{"compound": "Y3GeN", "space_group": "No. 221", "method": "PET-OMat-S (machine-learned potential)", "volume of the conventional unit cell [Å³]": 104.8, "number of atoms in the cell": 5}
{"compound": "Sc2S", "space_group": "No. 129", "method": "r²SCAN", "volume of the unit cell [Å³]": 123.7, "number of atoms in the cell": 6}
{"compound": "BaSrHgSb2", "space_group": "No. 36", "method": "r2SCAN+D4", "unit-cell volume [Å³]": 701.0, "number of atoms in the cell": 20, "volume per atom [Å³]": 35.05}
{"compound": "HfVO4", "space_group": "C2/m", "method": "r²SCAN", "cell volume (Z = 4) [Å³]": 311.0, "volume per atom [Å³]": 12.96}
{"compound": "CaAu2Sn2", "space_group": "C2/m", "method": "r²SCAN", "conventional cell volume (10 atoms) [Å³]": 244.3}
{"compound": "Ba3Ga2N4", "space_group": "No. 52", "method": "r2SCAN+rVV10", "cell volume V (36 atoms) [Å³]": 646.2}
{"compound": "BeSe2", "space_group": "No. 58", "method": "PBEsol", "unit-cell volume [Å³]": 103.2, "number of atoms in the cell": 6, "volume per atom [Å³]": 17.19}
{"compound": "Ca4SiP4", "space_group": "No. 218", "method": "r2SCAN+rVV10", "unit cell volume [Å³]": 1652, "number of atoms in the cell": 72, "volume per atom [Å³]": 22.94}